Computed values

DFT (r2SCAN) predicts that Ho6PoO12 in R-3 has a unit cell volume (hexagonal axes) of 780.3 Å³ and a number of atoms in the cell of 57.